DFT results

Formula; Space group; System; Method; DOS within ~0.2 eV of EF [states/eV per atom]
B3 Nb2 V2; C2/m; lattice parameters set to Nb2V2C3 values; LDA; 0.407